1. PtNiZn$_{2}$Y$_{2}$Ge$_{4}$ [C222, #21]: hybrid DFT (HSE06) unit-cell volume (20 atoms) 347.9 Å³, volume per atom 17.39 Å³
2. Cs9(CN)2I7 [P2/m]: DFT (r2SCAN) unit cell volume 844.0 Å³, number of atoms in the cell 20, volume per atom 42.20 Å³
3. LiMn$_{4}$P$_{3}$O$_{12}$ [Pnma, #62]: r2SCAN+U volume of the unit cell (80 atoms) 920.0 Å³
4. InTi$_{7}$N$_{2}$ [Fm$\bar{3}$m, #225]: MACE-MPA-0 (machine-learned potential) cell volume V 585.9 Å³, number of formula units Z 4, volume per atom 14.65 Å³
5. Ge$_{5}$Te$_{2}$S$_{8}$ [P$\bar{4}$, #81]: DFT (r2SCAN) unit cell volume 1130 Å³, number of formula units Z 2
6. Ti$_{3}$Sc$_{2}$Ca$_{3}$O$_{12}$ [P1, #1]: DFT (r2SCAN) volume of the unit cell (20 atoms) 224.4 Å³
7. Co$_{2}$Ni$_{2}$MgO$_{5}$ [R$\bar{3}$m, #166]: r2SCAN+U volume of the unit cell (hexagonal axes) 281.4 Å³, number of formula units Z 3
8. InLa$_{2}$Te [P4/mmm, #123]: hybrid DFT (HSE06) conventional cell volume (Z = 1) 138.5 Å³
9. bismuth zinc oxyborate [Pba2]: revPBE cell volume 621.6 Å³, number of atoms in the cell 48
10. IrPtSi [Pm, #6]: MACE-MPA-0 (machine-learned potential) cell volume (Z = 3) 129.7 Å³
11. WAlO$_{4}$ [C2/m, #12]: DFT (r2SCAN) conventional cell volume (Z = 4) 237.4 Å³
12. AgAsSe$_{2}$ [R$\bar{3}$m, #166]: BLYP volume of the unit cell (hexagonal axes) 284.2 Å³, number of atoms in the cell 12, volume per atom 23.68 Å³
13. MgHg$_{2}$SeTe$_{2}$ [P3m1, #156]: DFT (r2SCAN) unit cell volume (6 atoms) 194.8 Å³, volume per atom 32.47 Å³
14. HfTaN [P4/nmm, #129]: DFT-PBEsol volume of the conventional unit cell 85.01 Å³, number of atoms in the cell 6
15. Sc$_{4}$Y$_{3}$N$_{7}$ [Cm, #8]: DFT (r2SCAN) conventional cell volume (Z = 2) 360.3 Å³
16. Mg$_{2}$KRbAs$_{2}$ [P4mm, #99]: r2SCAN+rVV10 unit cell volume 164.0 Å³, number of atoms in the cell 6